crystal & symmetry & measured & functional & result \\
\hline
NaCl-type CsCl & - & density 3.23 g/cm³ (halite type, high-temperature phase); CsCl (Pm-3m): cohesive energy 3.23 eV per atom & DFT (PBE) & ρ 3.15 g cm⁻³; energy relative to competing phases -1269 meV/atom; atomization energy per atom 3.08 eV/atom \\
CsAgZrSe3 & Cmcm & - & r2SCAN meta-GGA & ρ 5.53 g cm⁻³; atomization energy per atom 4.06 eV/atom \\
CsPdTe$_{2}$ & No. 12 & - & r2SCAN+rVV10 & ρ 5.65 g cm⁻³; energy relative to competing phases 36 meV/atom; atomization energy per atom 3.29 eV/atom \\
CoBrCl & No. 31 & - & r2SCAN+U & ρ 4.31 g cm⁻³; energy relative to competing phases 69 meV/atom \\
Mg$_{2}$In$_{2}$Te$_{5}$ & No. 164 & - & rev-vdW-DF2 & ρ 5.17 g cm⁻³; energy relative to competing phases 20 meV/atom \\
MnFe$_{2}$O$_{4}$ & No. 122 & MnFe2O4 (spinel, Fd-3m): density 5 g/cm³ (293 K) & r2SCAN+U & ρ 4.25 g cm⁻³ \\
Li$_{2}$BeF$_{4}$ & No. 63 & - & r2SCAN+rVV10 & ρ 1.80 g cm⁻³; energy relative to competing phases 61 meV/atom; atomization energy per atom 4.82 eV/atom \\
ZnTaO$_{3}$F & No. 7 & - & r2SCAN+rVV10 & ρ 7.66 g cm⁻³; energy relative to competing phases 25 meV/atom; atomization energy per atom 6.00 eV/atom \\
Na$_{2}$CoRhO$_{4}$ & No. 164 & - & r2SCAN+U & ρ 5.57 g cm⁻³; energy relative to competing phases 52 meV/atom \\
MgAgP & No. 216 & - & r2SCAN meta-GGA & ρ 4.77 g cm⁻³; energy relative to competing phases 73 meV/atom; atomization energy per atom 3.06 eV/atom \\
LaB$_{3}$C$_{3}$ & No. 223 & - & r2SCAN meta-GGA & ρ 5.81 g cm⁻³; energy relative to competing phases 306 meV/atom; atomization energy per atom 6.61 eV/atom \\
Ca2CuZn2P3 & P63/mmc & - & r2SCAN+rVV10 & ρ 4.12 g cm⁻³; energy relative to competing phases -1 meV/atom; atomization energy per atom 3.73 eV/atom \\